Calculations on Cs$_{4}$MnSbCl$_{12}$ (space group P4/mmm) with r2SCAN+U+rVV10 yield a hull distance of 0.0 meV atom⁻¹, a theoretical density of 3.52 g cm⁻³ and a formation energy with SOC of -1.676 eV per atom.
Calculations on Cu2S (space group P43212) with r2SCAN with spin–orbit coupling (remark: The undoped crystal's own electrons and holes change the coefficient by 10 μV/K or more up to 10¹⁹ per cm³ at 900 K, and the second set's often at heavier doping and lower temperature too. Those values, of which some even have their sign reversed, hang on the gap, and on giving electrons and holes the same relaxation time. r2SCAN usually makes a gap too narrow) yield an intrinsic thermopower at 600 K of -556 μV K⁻¹ and an intrinsic thermopower at 900 K of -384 μV K⁻¹.
With r2SCAN with HSE06 band edges, we obtain for $\mathrm{Be_{Si}}$ in BeCdSi$_{2}$P$_{4}$ (space group I$\bar{4}$) (Wyckoff 2b, (x, y, z) = (0, 0, 0.5)) (remark: further charges may be stable) a transition level ε(-/0) measured from the VBM of 0.25 eV, a transition level ε(-/0) measured down from the CBM of 1.81 eV, a transition level ε(2-/-) measured from the VBM of 0.59 eV and a transition level ε(2-/-) measured down from the CBM of 1.46 eV.
With r2SCAN+D3(BJ), we obtain for BeZn$_{3}$Te$_{2}$S$_{2}$ (space group C2) a hole effective mass m$_{h}$* harmonically averaged over directions of 0.380 mₑ.
Calculations on portlandite (Ca(OH)$_{2}$) with r2SCAN+rVV10 yield a max. phonon frequency of 3803 cm^-1 and a zone-center wavenumber ν$_{LO}$ of the highest longitudinal mode of 3803 cm^-1.
With HSE06, we obtain for the La$_{3}$ZnIn$_{2}$(110) surface (space group P4/mmm) (film thickness 5.3 Å) (remark: doubtful) a DOS near E$_{F}$ (about ±0.2 eV) of 0.756 states/eV per atom.
Calculations on Sc$_{2}$ZrRh (space group P4/mmm) with r2SCAN yield an energy width ΔE of the hyperbolic window of 0.00 eV and an average interband contribution to Im(ε) in the 800–2500 nm range of 38.
With MACE-MPA-0 (machine-learned potential), we obtain for VWIn (space group P3m1) a C$_{44}$ of 50.76 GPa, a Hill-averaged Poisson ratio of 0.368, a polycrystalline longitudinal elastic wave velocity v$_{l}$ of 4.658 km/s, a S-wave velocity of the polycrystalline material of 2.129 km/s and a Θ$_{D}$ (elastic) of 280.2 K.
With r2SCAN, we obtain for NbV3C2 (space group Imma) an average interband contribution to Im(ε) in the 800–2500 nm range of 37.
Calculations on MoNi2Zn (space group P4/mmm) with PBEsol yield a formation enthalpy of -0.17 eV per atom.
Calculations on In$_{3}$Ga (space group Pmmn) with r2SCAN yield a number of electrons in occupied 4p states per Ga atom of 2.0 and an occupied Ga 4p band centre relative to E$_{F}$ of -3.36 eV.
With r2SCAN, we obtain for PaCoPN (space group P4/nmm) a net magnetization of 0.16 Bohr magnetons per atom.
Calculations on Eu$_{2}$BN$_{2}$Br (space group R$\bar{3}$m) (for T = 600 K) with r2SCAN yield a median mean free path Λ of thermal energy carriers of 8.7 nm, a median group velocity v$_{g}$ of the heat carriers of 1.8 km/s and a thermal-conductivity-weighted median phonon lifetime of 4.5 ps.
With r2SCAN, we obtain for KCr3Se3 (space group P63/m) (at 300 K) a single-grain lattice thermal conductivity κ$_{l}$ (a axis, 100 nm grain) of 0.37 W/m·K, a phonon thermal conductivity in the b direction inside one 100 nm grain of 0.37 W/m·K and a lattice thermal conductivity along the c axis within a single 100 nm grain of 4.5 W/m·K.
Calculations on Ti3SiC2 on InP(001) with r2SCAN with HSE06 band edges (remark: this method failed a lab check: a barrier's change between two contacts on one III–V crystal; this method failed a lab check: a barrier's change between two nitrides or other such compounds on Si or Ge) yield a φ$_{Bn}$ of 0.15 eV and a φ$_{Bp}$ of 1.19 eV.
With r2SCAN+rVV10, we obtain for Pb$_{2}$InBr$_{5}$ (space group P2$_{1}$/c) a hull distance of 0.0 meV atom⁻¹, a cohesive energy of the solid of 3.02 eV per atom, a theoretical density of 6.22 g cm⁻³ and a formation energy with SOC of -0.909 eV per atom.